First-principles data

Crystal, Space group, Functional, "λ⟨ω²⟩ (r2SCAN, with any SOC correction) [meV²]", "r2SCAN logarithmically averaged phonon energy ħω_log, with the spin-orbit coupling correction if any [meV]"
orthorhombic Y2CuTe, #63, "Eliashberg theory (on r2SCAN's linear response, with PBEsol's spin-orbit correction)", 48, 7.7